Simulation summary

1. CsRbTlAsTe3 (P213): r²SCAN+rVV10 net moment m per formula unit 0.00 μB
2. Sc3B3N (C2/m): PBEsol net moment m per formula unit 0.00 μB
3. MnZn (Pm-3m): PBE (remark: other calculations of this phase find no net moment) net moment m per formula unit 2.84 μB
4. FeCo5 (P-62m): PBEsol+SOC net moment m per formula unit 10.16 μB
5. HfReIr2Co2Al2 (P-4m2): PBEsol (remark: another spin order may be lower) net moment m per formula unit 0.71 μB
6. ThCr2Si2-type BaCo2As2 (I4/mmm): r²SCAN (remark: other calculations of this phase find no net moment) net moment m per formula unit 1.26 μB
7. VSi2C3 (P3m1): LDA net moment m per formula unit 0.00 μB
8. CaY6Si2S14 (P3): r²SCAN net moment m per formula unit 0.00 μB
9. NiFeAlO4 (P4122): r²SCAN+U net moment m per formula unit 7.0 μB
10. MnGeOTe (P21/m): r²SCAN net moment m per formula unit 0.00 μB
11. CoSb2O6 (P42/mnm): r²SCAN+U+rVV10 net moment m per formula unit 0.00 μB
12. Mn2NiPt9 (P-3m1): r²SCAN (remark: another spin order may be lower) net moment m per formula unit 10.90 μB
13. Ca3CdTa4O14 (R-3m): r²SCAN net moment m per formula unit 0.00 μB
14. PdCrO4 (I41md): PBEsol net moment m per formula unit 1.93 μB
15. CsCuTe (P63/mmc): HSEsol net moment m per formula unit 0.00 μB
16. W2CoB2 (Immm): r²SCAN net moment m per formula unit 0.00 μB
17. LiCd2InS4 (Cm): r²SCAN net moment m per formula unit 0.00 μB
18. CrPd8 (I4/mmm): HSE03 (remark: not the ground state) net moment m per formula unit 1.81 μB
19. Ru2VIn (P4/mmm): r²SCAN net moment m per formula unit 0.00 μB
20. KCuSc2S4 (R3m): r²SCAN+rVV10 net moment m per formula unit 0.00 μB
21. Ba2VSe3S (P21): HSE06 (remark: another spin order may be lower) net moment m per formula unit 1.00 μB
22. NdGdV2O6 (P4/mmm): HSE06 (remark: doubtful; another spin order may be lower) net moment m per formula unit 14.0 μB
23. Li2FeF4 (P21/c): r²SCAN+U net moment m per formula unit 0.00 μB
24. CsFeVF6 (Imma): r²SCAN+U net moment m per formula unit 0.00 μB
25. Ti5MoNi4 (P4/mmm): r²SCAN net moment m per formula unit 0.00 μB
26. MnO (I-4m2): r²SCAN+rVV10 net moment m per formula unit 0.00 μB
27. La4AgTe3 (P2/c): r²SCAN+rVV10 net moment m per formula unit 0.00 μB
28. Cs3BiF6 (Fm-3m): r²SCAN+rVV10 net moment m per formula unit 0.00 μB
29. PbFe2Cl6 (P-31m): PBEsol+SOC (remark: another spin order may be lower) net moment m per formula unit 8.00 μB
30. L12 MnPt3 (Pm-3m): PBEsol net moment m per formula unit 4.25 μB
31. Gd2Ru5In9 (I4/mmm): PBE+U net moment m per formula unit 0.00 μB
32. MgHfCr4Ga2 (P4/mmm): r²SCAN+rVV10 net moment m per formula unit 0.00 μB